DFT results

According to DFT (r2SCAN), CsAgSiF6 (space group No. 149) has an E_hull of 27 meV atom⁻¹, an energy of cohesion of 4.42 eV per atom and a density of 3.71 g/cm³.